Task: estimate the HSE06 + SOC result for monoclinic Cu₃KSe₂ in C2/m, No. 12.
Answer: ni(600 K) 2.1e+15 cm^-3 and ni(900 K) 1.1e+17 cm^-3

Task: estimate the r2SCAN + SOC result for ScPSe2S2 in P-1.
Answer: ni(900 K) 1.8e+16 cm^-3

Task: estimate the HSE06 + SOC result for rhombohedral HfIn₃Y₃Se₈ in R3̄m, No. 166.
Answer: ni(300 K) 8.2e+13 cm^-3, ni(600 K) 8e+16 cm^-3 and ni(900 K) 1e+18 cm^-3

Q: What does r2SCAN + SOC give for Rh2S3 in Pbcn (remark: The undoped crystal's own electrons and holes change the coefficient by 10 μV/K or more up to 10¹⁹ per cm³ at 600 K and up to 10²⁰ at 900 K, and the second set's often at heavier doping and lower temperature too. Those values hang on the gap, and on giving electrons and holes the same relaxation time. r2SCAN usually makes a gap too narrow)?
A: The ni(300 K) is 6.2e+15 cm^-3, the ni(600 K) is 1.7e+18 cm^-3 and the ni(900 K) is 1.8e+19 cm^-3.